DFT results

According to DFT (r2SCAN), the point defect $\mathrm{Zn_{i}}$ in tetragonal GaTi$_{8}$N$_{4}$ (I4/m) (remark: for that concentration alone, with the framework broken) has a binding energy of a single interstitial Zn atom of -2.25 eV.